Calculated properties

- orthorhombic BNa2O3Rb (Pmmn), V_{Rb}, in the growth that favours it most: r2SCAN with HSE06 band edges (remark: further charges may be stable) formation energy with Fermi level in mid gap -0.27 eV
- orthorhombic Na2PtSe2 (Cmc2_1), Mg_{Na}, site 4a at 0 0.06 0, in the growth that favours it most: r2SCAN with HSE06 band edges formation energy with Fermi level in mid gap 0.89 eV
- orthorhombic CsCuS4 (P2_12_12_1), V_{S}, site 4a at 0.18 0.9 0.1, in the growth that favours it most: r2SCAN+rVV10 with HSE06 band edges (remark: further charges may be stable) formation energy with Fermi level in mid gap 0.81 eV
- orthorhombic B2C2Mg (Cmce), V_{C}, site 8f at 0 0.08 0.77, in the growth that favours it most: r2SCAN with HSE06 band edges (remark: further charges may be stable) formation energy with Fermi level in mid gap 3.42 eV
- tetragonal AgInTe4Zn2 (I-42m), Zn_{Ag}, in the growth that favours it most: r2SCAN+rVV10 with HSE06 band edges formation energy with Fermi level in mid gap 0.33 eV
- monoclinic O2Sb2Se3Sr2 (C2/m), F_{Se}, site 4i at 0.37 0 0.3, in the growth that favours it most: r2SCAN with HSE06 band edges (remark: further charges may be stable; By its imaginary polar vibration the perfect crystal would distort at 0 K, and these numbers are for the undistorted form) formation energy with Fermi level in mid gap 1.12 eV
- hexagonal CaCuP (P6_3/mmc), H_{i}, in the growth that favours it most: r2SCAN with HSE06 band edges formation energy with Fermi level in mid gap 0.72 eV
- monoclinic ScSe2 (C2/m), V_{Se}, site 4i at 0.46 0 0.79, in the growth that favours it most: r2SCAN with HSE06 band edges formation energy with Fermi level in mid gap 0.66 eV
- β-OPb (Pbcm), O_{i}, in the growth that favours it most: r2SCAN+rVV10 with HSE06 band edges formation energy with Fermi level in mid gap 1.30 eV
- monoclinic AgAlSSe (Cc), Ni_{Al}, in the growth that favours it most: r2SCAN with HSE06 band edges (remark: further charges may be stable) formation energy with Fermi level in mid gap 0.82 eV
- SrZnPF (P4/nmm), C on P's site, in the growth that favours it most: r2SCAN with HSE06 band edges (remark: further charges may be stable) formation energy with Fermi level in mid gap 2.62 eV
- orthorhombic BeTe2Zn (Pmn2_1), Li_{Be}, in the growth that favours it most: r2SCAN+rVV10 with HSE06 band edges formation energy with Fermi level in mid gap -0.46 eV
- chalcopyrite As2GeMg, Sb_{Ge}, in the growth that favours it most: r2SCAN with HSE06 band edges formation energy with Fermi level in mid gap 0.77 eV
- Zn4P6N12S (I-43m), S vacancy, in equilibrium with the phases into which the crystal would decompose: r2SCAN with HSE06 band edges (remark: further charges may be stable) formation energy with Fermi level in mid gap 3.21 eV
- kesterite Cu2ZnGeS4 (I-4), Al on Ge's site, in the growth that favours it most: r2SCAN with HSE06 band edges formation energy with Fermi level in mid gap 0.08 eV
- cubic AlIn7P8 (F-43m), O_{P}, site 16e at 0.88 0.88 0.88, in the growth that favours it most: r2SCAN+rVV10 with HSE06 band edges formation energy with Fermi level in mid gap 3.08 eV
- orthorhombic CaO6SrTi2 (Pmc2_1), V_{O}, site 2b at 0.5 0.32 0.49, in the growth that favours it most: r2SCAN with HSE06 band edges (remark: further charges may be stable) formation energy with Fermi level in mid gap -2.87 eV
- orthorhombic Ba2BiInSe5 (Cmc2_1), Sn_{Bi}, in the growth that favours it most: r2SCAN+rVV10 with HSE06 band edges formation energy with Fermi level in mid gap 0.32 eV
- SrAlF5 (P21/c), F vacancy, site 4e at 0.22 0.61 0.85, in the growth that favours it most: r2SCAN with HSE06 band edges formation energy with Fermi level in mid gap -0.94 eV
- monoclinic Ag2CdS2Se2Si (C2), P_{Si}, in the growth that favours it most: r2SCAN with HSE06 band edges (remark: further charges may be stable) formation energy with Fermi level in mid gap 0.65 eV
- Cd4TeSe3 (R3m), Cd vacancy, site 3a at 0 0 0, in the growth that favours it most: r2SCAN+rVV10 with HSE06 band edges (remark: further charges may be stable) formation energy with Fermi level in mid gap 1.22 eV
- cubic Mg6O8Ti (Fm-3m), Li_{Mg}, in the growth that favours it most: r2SCAN with HSE06 band edges (remark: further charges may be stable) formation energy with Fermi level in mid gap 0.12 eV
- triclinic Cu2SSe3SnZn (P1), V_{Sn}, in the growth that favours it most: r2SCAN with HSE06 band edges (remark: further charges may be stable) formation energy with Fermi level in mid gap 3.19 eV
- Cu3AsS4 (Pmn21), Mg on Cu's site, site 2a at 0 0.16 0, in the growth that favours it most: r2SCAN with HSE06 band edges (remark: further charges may be stable) formation energy with Fermi level in mid gap 0.90 eV